Computed values

Sc2RuGe (P4/mmm, #123) was studied in r2SCAN, where its N_3d(EF) of Sc in states/(eV·Sc atom) equals 0.22, its N_4d(EF) of Ru in states/(eV·Ru atom) equals 0.37, its N_4s(EF) of Ge in states/(eV·Ge atom) equals 0.064 and its N_4p(EF) of Ge in states/(eV·Ge atom) equals 0.25.
Zr2Ir3Si4 (Cmce, #64) was studied in r2SCAN, where its N_4d(EF) of Zr in states/(eV·Zr atom) equals 0.52, its N_5d(EF) of Ir in states/(eV·Ir atom) equals 0.24 and its N_3p(EF) of Si in states/(eV·Si atom) equals 0.13.